Calculated properties

A neutral Tl vacancy in Tl7Ag36Te22 (Fm-3m) (site 4a at 0 0 0, Tl-rich) was studied in r²SCAN+rVV10, where its unrelaxed formation energy equals 0.93 eV and its change of net moment equals 0.0 μB.
Within DFT (r2SCAN), the neutral palladium vacancy (V_Pd) in LaPd2Si2 (I4/mmm, #139) (Pd-rich) is found to have a unrelaxed formation energy of 2.08 eV and a change of net moment of 0.0 μB.
Within DFT (r2SCAN), the neutral scandium vacancy (V_Sc) in ScIr3B4 (P63/m, #176) (Sc-rich) is found to have a unrelaxed formation energy of 4.68 eV and a change of net moment of 0.0 μB.
Within r²SCAN+rVV10, a neutral S vacancy in Al4(P2S6)3 (C2) (site 4c at 0.08 0.02 0.76, S-rich) is found to have a unrelaxed formation energy of 1.65 eV and a change of net moment of 0.0 μB.